We ran DFT-r2SCAN on YV6Sn6 (P6/mmm) and found that its Y 4d electron count per atom (filled states) is 2.4, its Y 4d-band center vs. EF (occupied states) is -2.25 eV, its V 3d electron count per atom (filled states) is 4.0, its V 3d-band center vs. EF (occupied states) is -1.40 eV, its Sn 5s electron count per atom (filled states) is 1.4 and its Sn 5s-band center vs. EF (occupied states) is -7.66 eV.